Formula & Symmetry & System & Method & Remark & Result \\
\hline
Ta$_4$PtSi (tantalum platinum silicide) & P4/mcc & - & DFT-r2SCAN & - & elastic stiffness constant C$_{11}$ 332 GPa; elastic stiffness constant C$_{12}$ 208 GPa; elastic stiffness constant C$_{13}$ 144 GPa; elastic stiffness constant C$_{33}$ 445 GPa; elastic stiffness constant C$_{44}$ 108 GPa; elastic stiffness constant C$_{66}$ 114 GPa \\
La$_2$YSbP & Pmc2$_1$ & - & DFT-PBEsol & - & N(E) within ~0.4 eV of E$_F$ 0.817 states/eV per atom; mixing enthalpy with respect to P4/mbm La$_2$YSb$_2$ and P4/mbm La$_2$YP$_2$ 26.56 meV/atom \\
La$_3$Ni$_2$Rh$_6$Pt intermetallic & R$\bar{3}$m & - & DFT-r2SCAN & - & density of states at the Fermi level with spin-orbit coupling 0.62 per eV per atom; cohesive energy including spin-orbit coupling 5.40 eV per atom \\
Sr$_3$ZnPtO$_6$ (strontium zinc platinum oxide) & R$\bar{3}$c & rhodium-on-platinum substitution ($\mathrm{Rh_{Pt}}$), substitution level 1/4 & DFT-r2SCAN & - & unit-cell edge length a 9.607 Å; c 11.20 Å; mean dopant-site bond length (CN = 6) 2.014 Å; relative change in volume per atom -0.272 % \\
InTa$_3$Bi$_5$ intermetallic & P6/mmm & - & DFT-HSE06 & doubtful: it includes the strain energy of another functional's geometry & ΔH$_f$ 0.11 eV per atom \\
Gd2S3-type yttrium(III) oxide & Pnma & carbon-on-oxygen substitution ($\mathrm{C_{O}}$), on the 4c site with fractional coordinates (0.13, 0.25, 0.78) & r2SCAN with HSE06 band edges & further charges may be stable & (4+/+) thermodynamic transition level above the valence band edge 2.27 eV; (4+/+) thermodynamic transition level below the conduction band edge 2.00 eV; (+/0) thermodynamic transition level above the valence band edge 2.82 eV; (+/0) thermodynamic transition level below the conduction band edge 1.46 eV; (0/−) thermodynamic transition level above the valence band edge 3.16 eV; (0/−) thermodynamic transition level below the conduction band edge 1.12 eV \\
Sb$_2$S$_2$Te & R$\bar{3}$m & (0001)-plane biaxial strain: +1.5% & rev-vdW-DF2 & - & calculated min. direct gap 0.679 eV \\
CoPtGe$_2$ (cobalt platinum germanide) & P2$_1$/m & - & DFT-r2SCAN & - & elastic stiffness constant C$_{44}$ 87.6 GPa; elastic stiffness constant C$_{55}$ 111 GPa; elastic stiffness constant C$_{66}$ 103 GPa; elastic stiffness constant C$_{15}$ 0.1 GPa; elastic stiffness constant C$_{25}$ -14.3 GPa; elastic stiffness constant C$_{35}$ 5.4 GPa \\
Mg$_2$STe & P3m1 & - & DFT (LDA) & - & average volume per atom 26.7 A^3/atom \\
CaAs$_2$O$_6$ & P$\bar{3}$1m & - & the RPA on formation and cohesion (on r2SCAN's orbitals) & - & RPA atomization energy per atom 4.50 eV per atom \\
CmPt$_2$Sn & P6$_3$/mmc & - & DFT-r2SCAN & - & total magnetic moment 0.00 μB per formula unit \\
amorphous Si55B45 oxynitride with 55% N & - & - & r2SCAN with HSE06's shift & a learned potential made the glass & calculated Tauc band gap 4.768 eV; RI at 633 nm 1.730 \\
FeB-type titanium monosilicide & Pnma & applied [100]–[010] shear of +1.12% & DFT-PBEsol & - & min. optical phonon freq. at Γ (imag. as negative) 170.9 cm^-1 \\
CsMo$_3$S$_3$ (cesium molybdenum sulfide) & P6$_3$/m & - & r2SCAN+rVV10 & - & ΔH$_f$ -0.97 eV per atom \\
Na$_3$Li$_3$MnCl$_8$ (sodium lithium manganese chloride) & R$\bar{3}$m & - & DFT-HSE06 & - & largest unsigned sphere-projected magnetic moment among manganese sites 4.51 μB \\
Ba$_4$Cu$_{11}$Te$_8$S$_2$ & Pm & - & DFT-r2SCAN & - & plasma energy ħω_p 1.22 eV; root-mean-square Fermi velocity 2.53 ×10⁵ m/s; bulk resistivity × electron mean free path 90.4 ×10⁻¹⁶ Ω m²; smallest intraband plasma frequency 0.49 eV; largest principal plasma frequency 1.93 eV; electrical resistivity times electron mean free path (ρ·λ) for transport along the best axis 37.6 ×10⁻¹⁶ Ω m² \\
GeSi$_7$ & Pmm2 & - & DFT (LDA) & - & calculated VBM–CBM gap 0.40 eV \\
BiAlTeO6 & P-31c & - & DFT-r2SCAN & - & calculated VBM–CBM gap 3.00 eV \\
CuAuZn$_6$ intermetallic & P$\bar{1}$ & - & DFT-r2SCAN & - & real permittivity ε′ at 633 nm -12; imaginary part of the dielectric function at 633 nm 25 \\
YAg$_2$Al$_3$ intermetallic & P6/mmm & - & DFT-r2SCAN & - & shear modulus μ 62.1 GPa; Young modulus 154 GPa; transverse contraction ratio 0.24; mass density 5.72 g/cm3; bulk modulus of elasticity 98.4 GPa; universal elastic anisotropy (A$_U$) 0.01 \\
CaYO$_2$Cl & C2/m & - & DFT-r2SCAN & - & conduction-band effective mass 0.47 m0 \\
ammonium heptafluoroprotactinate ((NH$_4$)$_2$PaF$_7$) & P2$_1$/c & - & r2SCAN+rVV10 & - & ∂E$_g$/∂p 10.5 meV/GPa; calculated band-gap deformation potential dE_g/d ln V -0.40 eV; calculated dE_g^dir/d ln V -0.50 eV; bulk modulus of elasticity 38.5 GPa \\
MnNi$_2$ intermetallic & Immm & - & AM05 & not the ground state & average volume per atom 10.3 A^3/atom \\
NaSc3Ti5V6N15 & #5 & double counting: fixed, bands: r2scan, kelvin: 600 & r2SCAN+DMFT at 600 K with a fixed double counting & - & spectral weight on magnetic ions normalised to the total at the poorer edge of the DMFT energy gap, assigned 0 if there is no gap or a broad band sets it 0.00 % \\